Formula & Symmetry & Method & Electronic specific heat coefficient [mJ/(mol K²)] & measured \\
\hline
Nb & Fddd & PBEsol+DMFT & 3.168 & Nb (Im-3m): Sommerfeld coefficient 7.8 mJ/(mol K²) (normal state, critically selected value, low-temperature calorimetry) \\